- TlCuZrTe3 (Cmcm): DFT-HSE06 enthalpy of formation -0.7 eV/atom
- Ga₃SiCN₃ (Pmn2₁): HSE06+D3 net magnetic moment μ 0.0 Bohr magnetons per atom
- MgCoIn (Pmmm): DFT-r2SCAN Fermi-level DOS projected onto Co 3d orbitals (per eV per Co atom) 0.21, Fermi-level DOS projected onto In 5s orbitals (per eV per In atom) 0.001, Fermi-level DOS projected onto In 5p orbitals (per eV per In atom) 0.037
- TiOsCoGa (F4̄3m), on the lattice of TiFeCoGa: DFT-r2SCAN minimum optical phonon frequency ω_min at the Γ point (imaginary modes negative) 257.4 cm⁻¹
- LaGaTe₂ (Pmn2₁): MACE-MPA-0 (machine-learned potential) bulk modulus B 43 GPa
- Ti2Nb3Ru5 (P4/mmm), +1.5% shear strain between [001] and [110]: DFT-r2SCAN average distance from each atom to its closest neighbor 2.666 Å, shortest Ru–neighbor distance in the first coordination shell 2.630 Å, maximum first-shell Ru–neighbour separation r_max 3.335 Å
- indium bismuthide (P4/nmm), isolated Mg solute atom: r²SCAN+rVV10 (remark: it replaces In; with a chemical potential of -0.05 eV for the replaced atom) enthalpy of dissolution of the solute from its elemental form -0.13 eV
- stannite Cu2HgSiTe4 (I-42m), W substituting for Hg, 1 in 4: DFT (LDA) (remark: doubtful: the moment doesn't fit the electron count, so bands are partly filled on this k-mesh) net spin magnetic moment per cell 1.616 μ_B, max. atomic spin moment ms 0.788 μ_B
- Mg2Pt3In2 (R-3m): DFT-r2SCAN (remark: metallic, and in good metals electrons carry most of the heat) K/G 2.46, P-wave velocity VP 4.08 km/s, transverse acoustic velocity 2.09 km/s, average sound velocity 2.34 km/s, ΘD 264 K, minimum lattice thermal conductivity 0.66 W/m-K
- Mg2ZnP2 (P3m1), (11-20) surface: r²SCAN+rVV10 surface formation energy 1.0 J m-2
- ScTiAs (P4/nmm): DFT-r2SCAN absolute value of the nuclear quadrupole coupling constant of titanium 8.16 MHz, highest pure quadrupole resonance frequency of titanium 1.75 MHz, EFG tensor eigenvalue Vzz for As 0.69 ×10²¹ V/m², asymmetry parameter of the electric field gradient at As 0.10, absolute value of the nuclear quadrupole coupling constant of arsenic 5.22 MHz, highest pure quadrupole resonance frequency of arsenic 2.61 MHz
- lanthanum zirconate (C2/m): DFT-r2SCAN mean onsite force constant of the lanthanum atoms 209 N/m, mean onsite force constant of the zirconium atoms 446 N/m, mean onsite force constant of the oxygen atoms 172 N/m